Computed values

Compound	Symmetry	Theory	Result
scheelite NbLaO$_4$	-	DFT-r2SCAN	volume of the conventional unit cell 339.8 Å³; number of atoms in the cell 24
MgCu2	Fd-3m	r2SCANh	volume of the conventional unit cell (Z = 8) 340.8 Å³
pyrite-type HAlO$_2$	-	DFT-r2SCAN	unit-cell volume (Z = 4) 107.5 Å³; volume per atom 6.721 Å³
Ca35WN12Te18	P1	r2SCANh	unit cell volume 1645 Å³; number of formula units Z 1
Mg4ZnS5	R3m	DFT-r2SCAN	unit cell volume (hexagonal axes) 661.2 Å³; number of atoms in the cell 30
wurtzite BP	-	DFT-PBEsol	unit-cell volume 46.20 Å³; number of formula units Z 2; volume per atom 11.55 Å³
HfZnF$_6$	R$\bar{3}$, rhombohedral	optB88-vdW	cell volume V (hexagonal axes, 24 atoms) 322.4 Å³; volume per atom 13.43 Å³
Mn$_3$Hf$_2$Si	P6$_3$/mmc, hexagonal	DFT-r2SCAN	unit cell volume 180.6 Å³; number of formula units Z 2
SnCaS$_2$	I4$_1$/amd, tetragonal	r2SCAN+rVV10	volume of the conventional unit cell 379.0 Å³; number of atoms in the cell 16
AlInS$_2$Se	Cmc2$_1$, orthorhombic	rev-vdW-DF2	unit cell volume (20 atoms) 472.6 Å³; volume per atom 23.63 Å³
Ag3NbS4	P-43m	r2SCAN+rVV10	unit cell volume 214.7 Å³; number of atoms in the cell 8; volume per atom 26.84 Å³
cubic perovskite CaCsF$_3$	-	PET-OMAD-S+D3(BJ) (machine-learned potential)	cell volume (5 atoms) 88.10 Å³; volume per atom 17.62 Å³
TlNaRb$_2$Br$_6$	Fm$\bar{3}$m, cubic	r2SCAN+rVV10	volume of the unit cell (Z = 4) 1359 Å³
Al$_2$MgCl$_6$	R$\bar{3}$, rhombohedral	r2SCAN+rVV10	unit cell volume (hexagonal axes, Z = 3) 702.5 Å³; volume per atom 26.02 Å³
BaCuSn3	I4mm	DFT-r2SCAN	conventional cell volume (Z = 2) 269.3 Å³
InCuS$_2$	Aem2, orthorhombic	DFT-r2SCAN	volume of the conventional unit cell 681.0 Å³; number of atoms in the cell 32